DFT results

L12 CrPt₃ (Pm3̄m, cubic)
functional: rSCAN
unit cell volume: 59.38 Å³
number of formula units Z: 1